- SnCN2 (P6_3/mmc, hexagonal): r2SCAN cell volume 131.4 Å³, number of atoms in the cell 8
- HfCu3S4 (P-43m, cubic): PET-OMat-S (machine-learned potential) cell volume V (Z = 1) 173.1 Å³
- Na2Sr2N (P-3m1, trigonal): r2SCAN+rVV10 volume of the unit cell (5 atoms) 165.8 Å³, volume per atom 33.16 Å³
- ZrSF2 (P4/mmm, tetragonal): AM05 cell volume (4 atoms) 84.97 Å³